DFT results

CaSn2O5 (Cmcm); r2SCAN; energy above the hull (EAH) 98 meV/atom; E_coh 5.02 eV per atom; density ρ 5.21 g/cm³; E_form (SOC) -2.160 eV per atom
CuSrSF (P4/nmm); r2SCAN shifted to the HSE06 gap; direct-transition absorption onset at α = 1 × 10⁴ cm⁻¹ 2.93 eV; theoretical absorption threshold measured from the band-gap energy 0.05 eV; direct-transition absorption onset at α = 10 × 10⁴ cm⁻¹ 3.89 eV; α_direct at λ = 589 nm 0.00 per μm; ideal solar conversion efficiency of a 0.5 micron thick PV cell without phonon-assisted absorption 5.1 %
GaInCa2N2 (P4mm); HSE06; density of states N(E) averaged over approximately E_F ± 0.4 eV 0.080 states/eV per atom
BiAuSrBa (F-43m); r2SCAN+rVV10 and r2SCAN (remark: signs depend on the cell's orientation); piezoelectric constant e14 0.15 C/m²
ordered Cd0.25Zn0.75O (Pmn21), self-trapped hole (STH); r2SCAN (remark: no self-trapped carrier was found); trapping energy 0.00 eV
CdK2O2 (P21/c); r2SCAN; K_0 45 GPa
CdTl2Cl2 (I4/mmm); OFR2; CBM effective mass 0.29 m0
Ca4TiN4 (P-1); r2SCAN; CBM effective mass 0.59 m0